First-principles data

HSE06 hybrid DFT predicts that a Ti monovacancy (V(Ti)) in BaO₁₁Ti₅ [P2₁/c] (on the 4e position, fractional coordinates 0.49, 0.17, 0.07) has a (+2/0) CTL above the VBM of 1.15 eV, a (+2/0) CTL below the CBM of 3.21 eV, a (0/-1) CTL above the VBM of 1.56 eV and a (0/-1) CTL below the CBM of 2.80 eV.
r2SCAN meta-GGA predicts that F on O's site next to Ta on Hf's site in HfZrO4 [Pc] (an ordered alloy) has a (+2/+1) CTL above the VBM of 3.74 eV and a (+1/-2) CTL above the VBM of 4.07 eV.
HSE06 hybrid DFT gives Be on C's site next to O on C's site in C [Fd-3m] a (+1/0) CTL above the VBM of 0.40 eV, a (+1/0) CTL below the CBM of 4.90 eV, a (0/-1) CTL above the VBM of 2.26 eV, a (0/-1) CTL below the CBM of 3.05 eV, a (-1/-2) CTL above the VBM of 4.55 eV and a (-1/-2) CTL below the CBM of 0.75 eV.
HSE06 hybrid DFT gives W vacancy in triclinic WO3 [P-1] (site 2i at 0.25 0.53 0.72) (remark: further charges may be stable) a (+4/+3) CTL above the VBM of 0.08 eV, a (+4/+3) CTL below the CBM of 2.89 eV, a (+3/+2) CTL above the VBM of 0.69 eV, a (+3/+2) CTL below the CBM of 2.28 eV, a (+2/-2) CTL above the VBM of 1.70 eV and a (+2/-2) CTL below the CBM of 1.27 eV.
r2SCAN with HSE06 band edges predicts that interstitial O in La2O2(SO4) [C2/c] has a (+2/+1) CTL above the VBM of 0.99 eV, a (+2/+1) CTL below the CBM of 5.81 eV, a (+1/0) CTL above the VBM of 1.01 eV, a (+1/0) CTL below the CBM of 5.78 eV, a (0/-1) CTL above the VBM of 3.23 eV and a (0/-1) CTL below the CBM of 3.56 eV.
HSE06 hybrid DFT predicts that a Fe atom occupying a Ga lattice site (Fe(Ga)) in β-Ga₂O₃ [C2/m] has a (+1/0) CTL above the VBM of 0.64 eV, a (+1/0) CTL below the CBM of 3.54 eV, a (0/-1) CTL above the VBM of 3.79 eV and a (0/-1) CTL below the CBM of 0.39 eV. In the lab, Ga2O3 (β, C2/m) shows a defect level below the conduction band of 0.8 eV (for Fe, deep acceptor, mainly on octahedral Ga(II) site).
HSE06 hybrid DFT gives a H interstitial (Hᵢ) in karrooite (MgO₅Ti₂) (remark: further charges may be stable) a (+1/0) CTL above the VBM of 3.92 eV and a (+1/0) CTL below the CBM of 0.57 eV.
PBE0 predicts that an Al atom occupying a Si lattice site next to an Al atom occupying a Si lattice site (Al(Si)–Al(Si)) in HfO₄Si [I4₁/amd] has a (0/-2) CTL above the VBM of 1.58 eV.
r2SCAN with HSE06 band edges gives a Ga-on-Zn antisite defect (Ga(Zn)) in Ga₂GeN₄Zn [I4̄2m] a (+1/0) CTL above the VBM of 2.96 eV and a (+1/0) CTL below the CBM of 0.03 eV.
r2SCAN+rVV10 with HSE06 band edges gives a Li interstitial (Liᵢ) in I₄O₁₂Sn [P1̄] (remark: further charges may be stable) a (+1/0) CTL above the VBM of 3.04 eV and a (+1/0) CTL below the CBM of 1.17 eV.
HSE06 hybrid DFT gives a Cu atom occupying a Zn lattice site (Cu(Zn)) in wurtzite SZn [P6₃mc] (remark: further charges may be stable) a (0/-1) CTL above the VBM of 1.07 eV and a (0/-1) CTL below the CBM of 2.37 eV. As measured, SZn (phase not stated) has a defect level above the valence band of 1.3 eV (for Cu, acceptor, approximate). As measured, SZn (zinc blende, F-43m) has a defect level above the valence band of 1.2 eV (for Cu, acceptor).
HSE06 hybrid DFT gives a Sb atom occupying a Ge lattice site (Sb(Ge)) in Ge₂Lu₂O₇ [P1̄] (Wyckoff site 2i, x = 0.23, y = 0.94, z = 0.35) a (+1/-1) CTL above the VBM of 3.88 eV and a (+1/-1) CTL below the CBM of 1.42 eV.
HSE06 hybrid DFT predicts that a W-on-Sc antisite defect (W(Sc)) in O₆Sc₂W [P4₂/mnm] has a (0/-1) CTL above the VBM of 3.39 eV and a (0/-1) CTL below the CBM of 0.54 eV.
DD-RSH-CAM gives a H interstitial (Hᵢ) in AgBaO₉P₃ [P2₁2₁2₁] a (+1/-1) CTL above the VBM of 5.30 eV and a (+1/-1) CTL below the CBM of 2.74 eV.
r2SCAN with HSE06 band edges predicts that a Sr atom occupying an Ag lattice site (Sr(Ag)) in 2H delafossite AgAlO₂ (remark: further charges may be stable) has a (+1/0) CTL above the VBM of 2.77 eV and a (+1/0) CTL below the CBM of 0.07 eV.
HSE06 hybrid DFT predicts that a B monovacancy (V(B)) in BGeLiO₄ [I4̄] (remark: further charges may be stable) has a (-1/-2) CTL above the VBM of 3.52 eV, a (-1/-2) CTL below the CBM of 3.27 eV, a (-2/-3) CTL above the VBM of 3.57 eV and a (-2/-3) CTL below the CBM of 3.21 eV.